Simulation summary

Q: What does r2SCAN give for rhombohedral NbRh$_{2}$Pd (R$\bar{3}$m)?
A: The first-stage gravimetric S uptake capacity is 1.6 %.